Computed values

Compound  Symmetry  Theory  Result
Cu2HfTeSeS  C2/m, no. 12  r2SCAN meta-GGA  hole effective mass along the b axis 0.11 mₑ; valence-band hole effective mass at an angle of 4° to c 0.57 mₑ; m_h* (4° from a*) 3.8 mₑ
CrCo5Al6  Cmmm, no. 65  r2SCAN meta-GGA  minimum Co–Al interatomic distance 2.43 Å; minimum Cr–Al interatomic distance 2.53 Å